First-principles data

Crystal, Symmetry, System, Theory, Result
Cs4RbCl5, I4/mmm, -, r2SCAN+rVV10, energy above hull 38 meV/atom; cohesive energy 3.34 eV/atom; density 3.27 g/cm³
Pb2SSe, C2/m, -2% biaxial strain in the (001) plane, DFT-PBEsol, volume 26 Å³ per atom
Pd₁₂Cu₃Sn, "P4/mmm, tetragonal", -, DFT-r2SCAN, states at Fermi level with spin-orbit coupling 1.04 per eV per atom
La2Ni3Ir, R-3m, -, DFT-r2SCAN, formation energy -0.4 eV per atom